With PET-OMat-S (machine-learned potential), we obtain for YHfPt₄Si₂ (No. 187) a single-crystal elastic constant C44 of 72.31 GPa, a Poisson's ratio (Hill) of 0.334, a polycrystalline longitudinal sound velocity of 4.281 km/s, a transverse sound velocity v_t of the polycrystalline aggregate of 2.138 km/s and a Debye temperature from elastic constants of 274.7 K.